Simulation summary

We ran r2SCAN0 on SrThF6 (space group R-3) and found that its cell volume V (hexagonal axes, Z = 3) is 601.5 Å³.
When indium selenide iodide (space group P3m1, trigonal) is calculated with LDA, the cell volume V is 86.70 Å³ and the number of formula units Z is 1.
When ScGaInSb3 (space group I4mm, tetragonal) is calculated with PBE, the cell volume V (Z = 2) is 329.3 Å³.
We ran r²SCAN on Be4PO2N3 (space group Cmc2_1, orthorhombic) and found that its cell volume V is 297.6 Å³ and its number of atoms in the cell is 40.